At the r²SCAN with HSE06 band edges level, interstitial Li in coesite (SiO2) (space group C2/c) (in the growth that favours it most) (remark: further charges may be stable) shows a formation energy with Fermi level in mid gap of 0.32 eV.